Simulation summary

r²SCAN+rVV10 with HSE06 band edges gives a film of cubic TaRuSb (100) on trigonal magnesium antimonide (10-11) a valence offset (film less substrate) of -0.288 eV and a conduction offset (film less substrate) of 0.441 eV.